1. Sm(NO3)3·6H2O (#2): r2SCAN+rVV10 (remark: 4f levels left out) theoretical band gap 3.90 eV
2. tetragonal BiOCl (P4/nmm), at 300 K: r2SCAN+rVV10 cubic forces at classical thermal displacements percent of harmonic 14, four phonon percent of heat carrying phonons scattering 9, tunnelling percent of conductivity 4
3. Fe(NH3)2C2O4 (#15): r2SCAN+U+rVV10 elastic constant (C11) 33.1 GPa, elastic constant (C12) 15.5 GPa, elastic constant (C13) 18.5 GPa, elastic constant (C22) 27.6 GPa, elastic constant (C23) 28.9 GPa, elastic constant (C33) 49.7 GPa
4. UMgBa2O6 (#225), conduction-band electrons: r2SCAN + spin-orbit coupling (remark: The undoped crystal's own electrons and holes change the coefficient by 10 μV/K or more up to 10¹⁸ per cm³ at 900 K, and the second set's often at heavier doping and lower temperature too. Those values hang on the gap, and on giving electrons and holes the same relaxation time. r2SCAN usually makes a gap too narrow. HSE06 gives these bands a gap of 3.63 eV; The electrons are so heavy that they may hop rather than move in bands, which the calculation assumes) Seebeck coefficient at 600 K (doping 1e+18 per cm³) -820 μV/K, Seebeck coefficient at 600 K (doping 1e+19 per cm³) -621 μV/K, Seebeck coefficient at 600 K (doping 1e+20 per cm³) -422 μV/K
5. germanium-antimony-selenium glass (44 at.% Ge, 20 at.% Sb and 36 at.% Se): r2SCAN with HSE06's shift (remark: a learned potential made the glass; this method failed a lab check: Tauc gap, between like materials) theoretical Tauc gap 0.633 eV
6. Co6MgP4(10-10) surface (#187), outermost layer half a plane of Mg, subsurface Co: r2SCAN work function 3.68 eV
7. KClO3 (Pnma), (100) surface, ending in O over Cl: r2SCAN outer atoms move out from slab middle (O) -0.09 Å
8. AgCuYLa (#99): r2SCAN permittivity at 633 nm (ε1) -4.0, permittivity at 633 nm (ε2) 11